DFT results

DFT-r2SCAN predicts that SrAl2O(BO3)2 (R32, No. 155) has an electron DOS effective mass of 0.54 m_e, an effective density of states in the conduction band at 300 K of 1e+19 per cm³, an energy separation between the two lowest conduction bands of 1.88 eV, a hole effective mass m_p* of 8.0 m_e, a m_h* (DOS) of 20 m_e and a valence-band effective DOS at 300 K of 2.2e+21 per cm³.